First-principles data

compound  symmetry  theory  result
Zr2V6PbO18  P-1  PBE+U  cell volume (Z = 1) 312.7 Å³
Pd3Tl2SeS  R3m  r2SCAN+SOC  unit-cell volume (hexagonal axes) 431.7 Å³; number of atoms in the cell 21
rock-salt CaTe  -  PBE+D3  volume of the conventional unit cell (8 atoms) 249.0 Å³
AsTeSe2  P1  vdW-DF-cx  unit cell volume 226.6 Å³; number of atoms in the cell 8; volume per atom 28.33 Å³